First-principles data

When beta-AgI (space group P63mc) is calculated with PW91, the conventional cell volume is 144.8 Å³, the number of atoms in the cell is 4 and the volume per atom is 36.20 Å³.

When Mg5IrPd4 (space group P4/mmm, tetragonal) is calculated with DFT (r2SCAN), the unit-cell volume (10 atoms) is 154.6 Å³.

When YSc2GaN4 (space group Pmm2, orthorhombic) is calculated with hybrid DFT (HSE06), the cell volume V (Z = 1) is 115.3 Å³ and the volume per atom is 14.41 Å³.

When TiNbRu2Al4 (space group P-4m2, tetragonal) is calculated with DFT (PBEsol), the volume of the conventional unit cell is 117.6 Å³ and the number of formula units Z is 1.

We ran DFT (PBEsol) on SrGa2 (space group P6/mmm, hexagonal) and found that its cell volume (3 atoms) is 74.98 Å³.

We ran DFT (r2SCAN) on In2Al2C (space group P-3m1, trigonal) and found that its unit-cell volume (Z = 1) is 88.60 Å³ and its volume per atom is 17.72 Å³.

We ran r2SCAN-L on Tl2Te3 (space group Cc, monoclinic) and found that its volume of the conventional unit cell is 741.0 Å³ and its number of formula units Z is 4.

When V2Hf2C3 (space group R3m, rhombohedral) is calculated with DFT (PBEsol), the unit-cell volume (hexagonal axes) is 245.3 Å³ and the number of atoms in the cell is 21.